Calculated properties

We ran r2SCAN+U on Sc3WO6 (R-3) and found that its cell volume (hexagonal axes) is 708.0 Å³, its number of formula units Z is 6 and its volume per atom is 11.80 Å³.

When PdAuPb (Cmcm) is calculated with r2SCAN meta-GGA, the cell volume (12 atoms) is 242.4 Å³ and the volume per atom is 20.20 Å³.

We ran HSE12s on L12 titanium trialuminide and found that its cell volume (Z = 1) is 61.78 Å³.

When Sc4RuIr (P4/mmm) is calculated with r2SCAN meta-GGA, the cell volume is 121.6 Å³, the number of atoms in the cell is 6 and the volume per atom is 20.27 Å³.

When V4InO10 (C2/m) is calculated with PBE+U, the cell volume is 424.5 Å³ and the number of formula units Z is 2.

We ran HSE06 hybrid DFT on Ti6Al2PN (C2/m) and found that its cell volume is 300.7 Å³ and its number of formula units Z is 2.

We ran PET-OMat-S (machine-learned potential) on HfTaSi2 (Pmmm) and found that its cell volume is 66.68 Å³ and its number of formula units Z is 1.

We ran HSE06+D3(BJ) on TiWS3Se (P3m1) and found that its cell volume (Z = 2) is 214.9 Å³ and its volume per atom is 17.91 Å³.

We ran r2SCAN meta-GGA on RbSc2SnO2 (P-3m1) and found that its cell volume (6 atoms) is 106.0 Å³ and its volume per atom is 17.66 Å³.

When CrFeSi2 (P21) is calculated with r2SCAN meta-GGA, the cell volume (Z = 2) is 92.80 Å³.

We ran r2SCAN+SOC on Hf3Te (Pm-3m) and found that its cell volume is 84.96 Å³ and its number of formula units Z is 1.

We ran r2SCAN meta-GGA on CeRuB4 (Cmmm) and found that its cell volume is 252.2 Å³, its number of atoms in the cell is 24 and its volume per atom is 10.51 Å³.

We ran r2SCAN meta-GGA on NbNiB4 (Cmmm) and found that its cell volume is 202.3 Å³ and its number of atoms in the cell is 24.

When RuGe2 (I4/mmm) is calculated with MACE-MPA-0 (machine-learned potential), the cell volume (6 atoms) is 92.05 Å³.

We ran DFT (PBE) on LaYGa2O6 (R32) and found that its cell volume (hexagonal axes) is 354.0 Å³ and its number of atoms in the cell is 30.

When LaPt2Sb2 (P4/nmm) is calculated with r2SCAN meta-GGA, the cell volume (10 atoms) is 230.4 Å³.